Simulation summary

[BLYP] cubic gadolinium boride GdB6 [Pm-3m, #221] (remark: in its own antiferromagnetic order): net magnetic moment = 0.00 μB per formula unit